Computed values

rigid-ion Morse (force field) gives Ba₃ZnNi₂O₆ [#5] a volume of the unit cell of 412.6 Å³ and a number of atoms in the cell of 24. DFT-PBE gives Pd [Fm-3m] a volume of the unit cell of 61.93 Å³ and a number of atoms in the cell of 4. DFT-PBE gives LiCu₂Sn [#194] a volume of the unit cell (Z = 2) of 124.0 Å³. DFT-r2SCAN predicts that SrMgPd [#129] has a volume of the unit cell (Z = 2) of 153.6 Å³ and a volume per atom of 25.60 Å³. PET-OMat-S (machine-learned potential) predicts that In₂PN [#115] has a volume of the unit cell of 83.36 Å³ and a number of atoms in the cell of 4. DFT-r2SCAN predicts that MgCd₃Zn₂Te₆ [#8] has a volume of the unit cell of 786.0 Å³ and a number of formula units Z of 2. DFT-PBE gives HfSiO₄ [#26] a volume of the unit cell (Z = 2) of 206.5 Å³. SOGGA11 gives Hg₃SSe₂ [#36] a volume of the unit cell (24 atoms) of 751.4 Å³ and a volume per atom of 31.31 Å³.